DFT results

Within r²SCAN, monoclinic NaNdP4O12 [P21/c, No. 14] is found to have an elastic constant C11 of 119 GPa, an elastic constant C12 of 27.3 GPa, an elastic constant C13 of 30.8 GPa, an elastic constant C22 of 100 GPa, an elastic constant C23 of 12.1 GPa and an elastic constant C33 of 101 GPa.
tetragonal vanadium disilicide (VSi2) [I4/mmm, No. 139] was studied in r²SCAN, where its elastic constant C11 equals 257 GPa, its elastic constant C12 equals 181 GPa, its elastic constant C13 equals 92.6 GPa, its elastic constant C33 equals 444 GPa, its elastic constant C44 equals 220 GPa and its elastic constant C66 equals 201 GPa.
monoclinic Sc2GeO5 [C2/c, No. 15] was studied in r²SCAN, where its elastic constant C11 equals 287 GPa, its elastic constant C12 equals 116 GPa, its elastic constant C13 equals 83.8 GPa, its elastic constant C22 equals 256 GPa, its elastic constant C23 equals 99.2 GPa and its elastic constant C33 equals 251 GPa.
Within r2SCAN+rVV10, monoclinic InSbSe [Pm, No. 6] is found to have an elastic constant C46 of -3.6 GPa.
MnAuAsO [P4/nmm] was studied in r²SCAN (remark: elastically unstable), where its elastic constant C11 equals 101 GPa, its elastic constant C12 equals 111 GPa, its elastic constant C13 equals 52.2 GPa, its elastic constant C33 equals 66.5 GPa, its elastic constant C44 equals 11.2 GPa and its elastic constant C66 equals 48.5 GPa.
Y6Al2SiS14 [P3] was studied in r²SCAN, where its elastic constant C15 equals 3.3 GPa.
Within r2SCAN+rVV10, triclinic C8H20NiO8 [P-1, No. 2] is found to have an elastic constant C24 of 17.7 GPa, an elastic constant C25 of 16.2 GPa, an elastic constant C26 of 1.9 GPa, an elastic constant C34 of 29.8 GPa, an elastic constant C35 of 27.6 GPa and an elastic constant C36 of 20.8 GPa.
Within r²SCAN, orthorhombic MnFeCo6 [Amm2, No. 38] is found to have an elastic constant C11 of 364 GPa, an elastic constant C12 of 149 GPa, an elastic constant C13 of 61.3 GPa, an elastic constant C22 of 279 GPa, an elastic constant C23 of 149 GPa and an elastic constant C33 of 358 GPa.